According to HSE06 + spin-orbit coupling, electrons as charge carriers in indium aluminum nitride (InAl<sub>2</sub>N<sub>3</sub>) (Cc) has a highest power factor over relaxation time (300 K) of 2.1 ×10¹⁰ W/(m K² s), a highest power factor over relaxation time (600 K) of 5.7 ×10¹⁰ W/(m K² s) and a highest power factor over relaxation time (900 K) of 10 ×10¹⁰ W/(m K² s).
According to r2SCAN+rVV10, SnGeTe2 (Pm) has a mean Bader charge (Sn) of 0.67 e, a mean Bader charge (Ge) of 0.41 e and a mean Bader charge (Te) of -0.54 e.
At the r2SCAN meta-GGA level, actinium magnesium aluminum sulfide (Ac<sub>3</sub>MgAlS<sub>7</sub>) (P6<sub>3</sub>) shows an electrons per atom (filled shells, Al 3p) of 1.6, an electrons per atom (filled shells, Ac 6d) of 1.7, an electrons per atom (filled shells, Ac 5f) of 0.5, a band centre from the valence band top (filled shells, Ac 5f) of -2.79 eV, an electrons per atom (filled shells, S 3p) of 4.8 and a band centre from the valence band top (filled shells, S 3p) of -1.70 eV.
According to r2SCAN+rVV10, thallium indium selenide (Tl<sub>2</sub>InSe<sub>3</sub>) (C2/c) has a plasma frequency of 2.94 eV, a rms Fermi velocity of 5.37 ×10⁵ m/s, a resistivity times mean free path of 32.3 ×10⁻¹⁶ Ω m², a lowest plasma frequency of 1.42 eV, a highest plasma frequency of 3.82 eV and a resistivity times mean free path along best axis of 19.9 ×10⁻¹⁶ Ω m².
At the r2SCAN meta-GGA level, Y4MgCo (F-43m) shows a states at the Fermi level of 0.85 per eV per atom.
At the r2SCAN meta-GGA level, Ag<sub>2</sub>CuGeS<sub>4</sub> (I-4) shows a shear modulus of 17.7 GPa, a Young's modulus of 49.0 GPa, a Poisson ratio of 0.38, a density of 4.81 g/cm³, a hydrostatic bulk modulus of 69.6 GPa and a universal anisotropy index of 1.3.
At the DFT (PBEsol) level, CdZn3Se2Te2 (Cm) (+1.2% biaxial strain in the (001) plane) shows a theoretical smallest direct gap of 0.523 eV.
According to r2SCAN meta-GGA, Ca3Ga2Sn4 (C2/m) has a formation energy of -0.50 eV per atom.
At the HSE06 hybrid DFT level, copper chromium titanium sulfide (CuCrTiS<sub>4</sub>) (Ima2) shows a theoretical least direct gap of 0.29 eV.
According to r2SCAN+rVV10, Cu4OI2 (Ccce) has a volume of 20.7 Å³ per atom.
According to r2SCAN meta-GGA, AlPO<sub>4</sub> (aluminium orthophosphate) (P2<sub>1</sub>) (remark: signs depend on the cell's orientation) has a Pockels coefficient (r41) of 0.04 pm/V.
According to r2SCAN meta-GGA, intermetallic Co<sub>3</sub>PdAl<sub>4</sub> (P4/mmm) has a mean Bader basin volume (Co) of 18.3 Å³, a mean Bader basin volume (Pd) of 20.4 Å³ and a mean Bader basin volume (Al) of 5.5 Å³.
According to r2SCAN meta-GGA, amorphous In66Zn34 oxide (remark: a learned potential made the glass) has a static dielectric constant of 15.461.
According to optB88-vdW, a Se atom occupying a S lattice site (4-fold site) in rhodium sulfide (Rh<sub>3</sub>S<sub>8</sub>) (R-3) (1 in every 24 substituted) has a substitution energy of 0.58 eV.
According to r2SCAN meta-GGA, TlPuV2O8 (C2/m) has an electron density of states mass of 22 m_e, an effective density of conduction states at 300 K of 2.7e+21 per cm³, a distance to the next conduction band of its spin of 0.06 eV, a distance to the conduction bottom of the other spin of 0.41 eV, a hole mass of 3.4 m_e and a hole density of states mass of 4.0 m_e.
According to r2SCAN+U, magnesium molybdenum oxide (Mg<sub>2</sub>MoO<sub>5</sub>) (P-1) has a theoretical band gap of 3.09 eV.
At the r2SCAN meta-GGA level, RbPu2F7 (Cmmm) shows a magnetic moment of 1.00 μB per atom.
According to r2SCAN meta-GGA, a neutral Sb vacancy (3-fold site) in a sheet of Sb2AsS2 (30-atom cell) (remark: doubtful) has a work function of 4.58 eV.
At the r2SCAN+D3(BJ) level, Si<sub>2</sub>Te<sub>3</sub>S (Cm) shows a formation energy of -0.22 eV per atom.
According to r2SCAN+rVV10, Na<sub>2</sub>Zr(OH)<sub>6</sub> (P-3) (remark: without LO-TO splitting) has a highest zone-center phonon of 3665 cm⁻¹.
At the r2SCAN meta-GGA level, lanthanum rhodium iridium antimonide (LaRhIrSb<sub>2</sub>) (P4/nmm) shows a log moment slope with log volume of 2.10 and a hydrostatic bulk modulus of 131 GPa.
According to r2SCAN meta-GGA, Sc<sub>6</sub>GeSb<sub>2</sub>Se<sub>3</sub> (C2/m) has an elastic constant (C46) of -9.2 GPa.
According to r2SCAN+rVV10, Pm-3n Nb3Ge(100) on Pm-3m ZrRu(100) has a work of separation of 4.72 J/m², a shortest distance across of 2.46 Å and a contact potential of -0.349 eV.
According to PBEsol+U, MnSiO<sub>3</sub> (manganese(II) metasilicate) (R-3) (biaxial ε<sub>∥</sub> = +0.8%, (0001) plane) has a largest spin moment on one atom of 4.604 μB.
At the r2SCAN meta-GGA level, yttrium aluminum silicide (Y<sub>2</sub>Al<sub>3</sub>Si<sub>2</sub>) (C2/m) shows a plasma energy of 4.3 eV, a root mean square Fermi speed of 0.71 ×10⁶ m/s, a states of both spins at Fermi level of 0.27 per eV per atom, an electron phonon coupling lambda of 0.27, a transport electron phonon coupling of 0.26 and a phonon energy below which half of the transport coupling lies of 24 meV.
According to r2SCAN+rVV10 with HSE06 band edges, a Pb (110) contact to Y<sub>3</sub>Al<sub>5</sub>O<sub>12</sub> (110) (remark: this method failed a lab check: a barrier's change between two metals on one substrate) has an electron barrier of 2.14 eV and a hole barrier of 4.10 eV.
According to r2SCAN+rVV10, intermetallic Ba<sub>8</sub>RhAg<sub>2</sub> (C2/m) has a plasma frequency of 1.35 eV, a rms Fermi velocity of 2.31 ×10⁵ m/s, a resistivity times mean free path of 67.4 ×10⁻¹⁶ Ω m², a lowest plasma frequency of 1.27 eV, a highest plasma frequency of 1.39 eV and a resistivity times mean free path along best axis of 62.5 ×10⁻¹⁶ Ω m².
At the r2SCAN meta-GGA level, a (0 1 0)-oriented surface of intermetallic Hf<sub>2</sub>Nb<sub>9</sub>Tc (Pmm2) shows a surface energy of 2.19 J/m².
At the r2SCAN+rVV10 level, Na<sub>5</sub>IBr<sub>4</sub> (I4/mmm) shows a distance to the next valence band of 0.00 eV.
According to r2SCAN meta-GGA, a (0 0 1)-oriented surface of zirconium sulfide (Zr<sub>13</sub>S<sub>24</sub>) (P-1) (terminated by S (out of 4 S), with a half-occupied layer of Zr, 3 S (out of 4 S), 2 Zr, 4 S, 2 Zr, 4 S and 3 Zr beneath) has an outer atoms move out from slab middle (S) of -0.07 Å.
At the r2SCAN+rVV10 level, amorphous Hf65Sc35 oxide (remark: a learned potential made the glass) shows an electronic dielectric constant of 4.30 and a static dielectric constant of 19.2.
At the HSE06 hybrid DFT level, MnOsSb<sub>2</sub>O<sub>6</sub> (P2<sub>1</sub>/c) shows a theoretical least direct gap of 1.52 eV.